Compound	Symmetry	Method	Result
ordered Hf₀.₅Ti₀.₅Te₂	Imma	GGA-PBEsol	conventional cell volume (24 atoms) 670.7 Å³
InNb₃	P4/mmm	GGA-PBEsol	volume of the conventional unit cell (4 atoms) 73.39 Å³; volume per atom 18.35 Å³
ordered In₀.₆Ga₀.₄P	P4/mmm	r²SCAN	cell volume V (10 atoms) 208.0 Å³
Al₄CuIr₃	P4/mmm	GGA-PBEsol	unit cell volume 105.9 Å³; number of formula units Z 1